First-principles data

| formula | symmetry | theory | density of states within about 0.2 eV of the Fermi level [states/eV per atom] | spin polarisation near the Fermi level [%] | largest spin moment on one atom [μB] |
|---|---|---|---|---|---|
| orthorhombic Hf2CrN3 | Immm | LDA | 0.332 | -26.69 | 2.187 |